DFT results

Np2O5Cl4 (P-1), 237Np Mössbauer spectrum by r2SCAN+rVV10 → Np isomer shift δ (vs. NpAl2) -64 mm/s, quadrupole coupling eQV_zz at the Np site 244.24 mm/s, Vzz at the Np nucleus 125 ×10²¹ V/m², EFG asymmetry parameter η at the Np site 0.16